PBEsol gives rhombohedral Ce8Re13B12 (R-3m) a probability of the Ce 4f⁰ configuration (Kondo model) of 44 %, a log₁₀(T_K/K) of 3.9 and a mean hybridisation ⟨Δ_4f⟩ from −3 to 0 eV relative to E_F of 216 meV.